formula, space group, system, functional, remark, result
Ca2AlO3Br, P4/nmm, site: Ca2, "r2SCAN+U ΔSCF, scaled to measurement", -, position of the lowest-energy 4f-5d absorption band of trivalent cerium 3.42 eV; emission energy Eem of the 5d → 4f transition of Ce³⁺ 3.27 eV
Zr2Rh4Zn3, C2/m, -, r²SCAN, -, ρλ along the worst axis 18.3 ×10⁻¹⁶ Ω m²
BaIr2Sn2, P4/nmm, -, r²SCAN, -, formation energy from the elements -0.48 eV/atom
Ba6SbB3S12, P21/c, -, r²SCAN, -, formation energy from the elements -1.64 eV/atom
La2Nb3Si4, P21/c, -, r²SCAN, -, absorptive part of the interband relative permittivity at 3 eV 15; absorptive part of the interband relative permittivity at 5 eV 10
ScMg3Zr2, C2/m, -, r²SCAN, -, absorptive part of the interband relative permittivity at 0.5 eV 92; absorptive part of the interband relative permittivity at 0.75 eV 54; absorptive part of the interband relative permittivity at 1 eV 46; absorptive part of the interband relative permittivity at 1.25 eV 34; absorptive part of the interband relative permittivity at 1.5 eV 30; absorptive part of the interband relative permittivity at 2 eV 21
amorphous Te0.57Si0.31Ge0.12, -, -, r2SCAN+rVV10, a learned potential made the glass, dens. 4.463 g/cm^3; E 21.409 GPa; mean coordination 2.843; mean bond length 2.547 Å; per-atom formation energy 0.038 eV/atom
C2H3O7PU, P2_1/c, -, r2SCAN+rVV10, -, effective mass of electrons 7.50 m_0